When Sr2MgAs2 (space group Cmc2_1) is calculated with r2SCAN and r2SCAN+rVV10 (remark: signs depend on the cell's orientation), the electronic contribution to the Pockels coefficient r23 is 0.53 pm/V, the electronic contribution to the Pockels coefficient r42 is 0.51 pm/V, the electronic contribution to the Pockels coefficient r33 is 0.33 pm/V, the electronic contribution to the Pockels coefficient r13 is -0.01 pm/V and the electronic contribution to the Pockels coefficient r51 is -0.01 pm/V.
We ran r2SCAN+rVV10 with HSE06 band edges on a film of orthorhombic PtF4(100) on rhombohedral SnSb2Te4(0001) and found that its valence-band offset (PtF4 minus SnSb2Te4) is -2.16 eV and its conduction-band offset (PtF4 minus SnSb2Te4) is 0.92 eV.
We ran r2SCAN on wurtzite beryllium sulfide (space group P6_3mc) (at 300 K) and found that its frequency below which phonons contribute 50% of κL in 100 nm grains is 206 1/cm and its frequency below which phonons contribute 90% of κL in 100 nm grains is 286 1/cm.
We ran r2SCAN on Au4InSn5 (space group Immm) and found that its elastic modulus c11 is 92.0 GPa, its elastic modulus c12 is 57.0 GPa, its elastic modulus c13 is 52.2 GPa, its elastic modulus c22 is 76.7 GPa, its elastic modulus c23 is 51.5 GPa and its elastic modulus c33 is 107 GPa.
When a gallium antisite on the magnesium site (Ga_Mg) in AgMg2GaS4 (space group I-42m) (in the growth that favours it most) is calculated with r2SCAN with HSE06 band edges, the formation energy in the +1 charge state with the Fermi level at the valence band maximum is -1.45 eV and the formation energy in the -1 charge state with the Fermi level at the valence band maximum is 4.34 eV.
We ran r2SCAN+rVV10 on Rb3N2F9 (space group P321) and found that its average Bader volume per Rb atom is 27.6 Å^3, its average Bader volume per N atom is 7.2 Å^3 and its average Bader volume per F atom is 16.3 Å^3.
We ran LDA on the (110) surface of CaMgF4 (space group C2/c) (9.6 Å film) and found that its surface electron affinity χ is 1.50 eV.
We ran r2SCAN on Ca2Rh5ZnP2 (space group P4/mbm) and found that its G is 60.2 GPa, its Young modulus is 158 GPa, its Poisson ratio is 0.31, its calculated density is 7.70 g/cm3, its bulk modulus is 138 GPa and its universal anisotropy index A^U is 0.24.
When Si4GeSn3 (space group Amm2) is calculated with MACE-MPA-0 (machine-learned potential), the V/N is 25.9 A^3/atom.
When BiSbTeO6 (space group P-31c) is calculated with r2SCAN shifted to the HSE06 gap + SOC, the long-wavelength index of refraction is 2.47, the electronic contribution to the dielectric constant is 6.09, the index of refraction at 589 nm is 2.80, the Δn(λ → ∞) is 0.076, the birefringence at a wavelength of 589 nm is 0.110 and the direct absorption onset at α = 1 μm⁻¹ is 2.17 eV.
We ran r2SCAN on HfZrNi (space group Fddd) and found that its modulus of the zirconium nuclear quadrupole coupling e²Qq/h is 51.6 MHz, its highest nuclear quadrupole resonance frequency of zirconium is 14.9 MHz, its electric field gradient Vzz at Ni is 2.87 ×10²¹ V/m², its ηQ(Ni) is 0.80, its modulus of the nickel nuclear quadrupole coupling e²Qq/h is 11.3 MHz and its highest nuclear quadrupole resonance frequency of nickel is 6.20 MHz.
When NdPd2Sn2 (space group P4/nmm) is calculated with r2SCAN, the calculated density is 8.89 g/cm3, the formation energy ΔEcp relative to the most competing phases is -15 meV per atom and the total DOS at the Fermi energy is 0.48 per eV per atom.
When hole-type charge carriers in copper germanium telluride (Cu2GeTe3) (space group Imm2) is calculated with r2SCAN + SOC (remark: The undoped crystal's own electrons and holes change the coefficient by 10 μV/K or more up to 10²¹ per cm³ at 300 K, up to 10²¹ at 600 K and up to 10²¹ at 900 K, and the second set's often at heavier doping and lower temperature too. Those values, of which some even have their sign reversed, hang on the overlap, and on giving electrons and holes the same relaxation time. r2SCAN can close a real gap), the max. power factor/τ (T = 300 K) is 2.1 ×10¹⁰ W/(m K² s), the max. power factor/τ (T = 600 K) is 7.4 ×10¹⁰ W/(m K² s) and the max. power factor/τ (T = 900 K) is 13 ×10¹⁰ W/(m K² s).
When SrAlF6 (space group Fm-3m) (+2.4% biaxial strain in the (001) plane) is calculated with HSE06, the theoretical Eg is 0.00 eV.
When EuAu2 (space group Imma) is calculated with r2SCAN, the N(EF) is 0.42 per eV per atom.
When CaCrIrGe2 (space group I-4m2) is calculated with BLYP, the magnetization M is 0.49 Bohr magnetons per atom.
We ran HSE06 on a defect pair of vanadium substituting for silicon and gallium substituting for silicon in 4H-silicon carbide (space group P6_3mc) and found that its net magnetic moment of the defect with charge 0 is 0 μ_B, its net magnetic moment of the defect with charge -1 is 1 μ_B and its net magnetic moment of the defect with charge -2 is 2 μ_B.
When EuAuIn (space group Pnma) is calculated with r2SCAN, the fractional change in magnetic moment per fractional change in volume is 0.04 and the bulk modulus is 62.6 GPa.
We ran r2SCAN on CaPdAl (space group Pbcm) and found that its modulus of the aluminum nuclear quadrupole coupling e²Qq/h is 7.79 MHz and its highest nuclear quadrupole resonance frequency of aluminum is 2.25 MHz.
When RaSr3Co4O12 (space group P1) is calculated with r2SCAN+U, the ΔE to next VB (same spin) is 0.02 eV.
When a crystalline Ta3ZrN4 gate on amorphous HfO2, with 7 interfacial O atoms per nm² is calculated with r2SCAN (remark: a learned potential made the glass; this method failed its lab check), the effective workfunction Φ_eff is 4.548 eV.
We ran r2SCAN+rVV10 on a hexagonal LaGa2(0001)/orthorhombic BaCu2Se2(101) junction and found that its smallest cross-interface atomic separation is 2.85 angstrom and its interfacial dipole is -0.64 eV.
When Sr2H4SeS3 (space group Cm) (-2% uniaxial strain along [001]) is calculated with rVV10 (remark: without LO-TO splitting), the highest Γ-point phonon frequency is 2576 1/cm.
We ran r2SCAN on Ca2Al3Sn (space group R-3m) and found that its compression modulus is 56 GPa.